Computed values

BiTaOF6 (space group P21/m, No. 11) was studied in HSE06 hybrid DFT, where its computed E_gap equals 6.0 eV. A (100) surface slab of ZrO2 (thickness ≈ 7 Å, S substituted for the outermost O) was studied in r2SCAN meta-GGA, where its computed E_gap equals 1.7 eV.